| Crystal | Symmetry | Functional | Result |
|---|---|---|---|
| ZnSiAsP | Cc | DFT-r2SCAN | occupation n_3d per Zn atom 10; zinc 3d band centre (filled states only, valence band top at zero) -6.91 eV; occupation n_3p per Si atom 2.4; occupation n_4s per As atom 1.6; arsenic 4s band centre (filled states only, valence band top at zero) -10.95 eV; occupation n_4p per As atom 4.0 |
| CaLa2NbO6 | R-3 | DFT-r2SCAN | occupation n_5d per La atom 1.2; lanthanum 5d band centre (filled states only, valence band top at zero) -5.61 eV; occupation n_4f per La atom 0.2; lanthanum 4f band centre (filled states only, valence band top at zero) -4.34 eV; occupation n_4d per Nb atom 2.7; niobium 4d band centre (filled states only, valence band top at zero) -5.51 eV |
| Am₃Mn₄YO₁₂ | Pm | r2SCAN+U | occupation n_4d per Y atom 1.1; occupied Y 4d band centre relative to EF -4.62 eV; occupation n_3d per Mn atom 4.9; occupied Mn 3d band centre relative to EF -4.57 eV; occupation n_6d per Am atom 1.2; occupied Am 6d band centre relative to EF -4.81 eV |
| Pu(SO4)2 | R3 | r2SCAN+U | occupation n_2p per O atom 4.8; oxygen 2p band centre (filled states only, valence band top at zero) -2.77 eV |
| LaSbAs₂ | Cm | r2SCAN+rVV10 | occupation n_4s per As atom 1.6; occupied As 4s band centre relative to EF -10.44 eV; occupation n_4p per As atom 3.6; occupied As 4p band centre relative to EF -2.46 eV |
| Tl2Co3ScF12 | C2/m | r2SCAN+U | occupation n_3d per Sc atom 1.0; occupied Sc 3d band centre relative to EF -4.77 eV; occupation n_2p per F atom 5.7; occupied F 2p band centre relative to EF -4.08 eV |
| C₆H₈AuN₃ | C2/m | r2SCAN+rVV10 | occupation n_5d per Au atom 9.5; gold 5d band centre (filled states only, valence band top at zero) -3.57 eV; occupation n_2p per C atom 2.8; carbon 2p band centre (filled states only, valence band top at zero) -6.17 eV; occupation n_2p per N atom 3.2; nitrogen 2p band centre (filled states only, valence band top at zero) -5.52 eV |
| UBi₃Na₃Se₈ | R3̄m | r2SCAN+rVV10 | occupation n_6s per Bi atom 2.0; bismuth 6s band centre (filled states only, valence band top at zero) -10.57 eV; occupation n_6p per Bi atom 2.2; occupation n_6d per U atom 2.4; occupation n_5f per U atom 2.9; uranium 5f band centre (filled states only, valence band top at zero) -0.60 eV |
| ScFe3B4 | Cmcm | DFT-r2SCAN | occupation n_3d per Sc atom 1.9; occupied Sc 3d band centre relative to EF -2.77 eV; occupation n_3d per Fe atom 6.8; occupied Fe 3d band centre relative to EF -2.40 eV; occupation n_2p per B atom 2.5; occupied B 2p band centre relative to EF -4.61 eV |
| AlY₆Te₅ | C2/m | r2SCAN+rVV10 | occupation n_4d per Y atom 2.1; occupied Y 4d band centre relative to EF -2.97 eV; occupation n_3p per Al atom 2.6; occupied Al 3p band centre relative to EF -1.39 eV; occupation n_5s per Te atom 1.6; occupied Te 5s band centre relative to EF -12.65 eV |
| Sn₂Pd₆P | P6̄2m | DFT-r2SCAN | occupation n_4d per Pd atom 9.3; occupied Pd 4d band centre relative to EF -3.68 eV; occupation n_5s per Sn atom 1.4; occupied Sn 5s band centre relative to EF -8.54 eV; occupation n_5p per Sn atom 2.6; occupied Sn 5p band centre relative to EF -4.23 eV |
| PtPdCa₂Ge₄ | Amm2 | DFT-r2SCAN | occupation n_4d per Pd atom 9.3; occupied Pd 4d band centre relative to EF -3.75 eV; occupation n_5d per Pt atom 9.0; occupied Pt 5d band centre relative to EF -3.91 eV; occupation n_4s per Ge atom 1.6; occupied Ge 4s band centre relative to EF -8.52 eV |
| NpBiLiS₄ | Imma | r2SCAN+rVV10 | occupation n_6s per Bi atom 2.0; bismuth 6s band centre (filled states only, valence band top at zero) -9.92 eV; occupation n_6p per Bi atom 2.1; occupation n_6d per Np atom 2.3; occupation n_5f per Np atom 3.9; neptunium 5f band centre (filled states only, valence band top at zero) -1.10 eV |
| FeZnP₂O₇ | P1̄ | r2SCAN+U | occupation n_2p per O atom 5.0; oxygen 2p band centre (filled states only, valence band top at zero) -4.55 eV |
| CuAu3GaAl | P21/m | DFT-r2SCAN | occupation n_4p per Ga atom 2.5; occupied Ga 4p band centre relative to EF -4.28 eV; occupation n_3p per Al atom 2.4; occupied Al 3p band centre relative to EF -4.80 eV |
| Na4Zn2SnGe | Amm2 | DFT-r2SCAN | occupation n_4s per Ge atom 1.7; occupied Ge 4s band centre relative to EF -7.92 eV; occupation n_4p per Ge atom 4.0; occupied Ge 4p band centre relative to EF -1.72 eV |